{"formula": "C12H8CdI2N2", "sg": "C2/c, #15", "xc": "r2SCAN+rVV10", "average QTAIM charge of N [e]": -1.33, "average QTAIM charge of H [e]": 0.09, "average QTAIM charge of Cd [e]": 1.03, "average QTAIM charge of C [e]": 0.17, "average QTAIM charge of I [e]": -0.55}
{"formula": "HfCoRhZn", "sg": "F-43m", "xc": "r2SCAN meta-GGA", "occupation n_5d per Hf atom": 3.2, "mean energy of the filled hafnium 5d states measured from the Fermi level [eV]": -2.78, "occupation n_3d per Co atom": 8.0, "mean energy of the filled cobalt 3d states measured from the Fermi level [eV]": -1.72, "occupation n_4d per Rh atom": 8.4, "mean energy of the filled rhodium 4d states measured from the Fermi level [eV]": -2.92}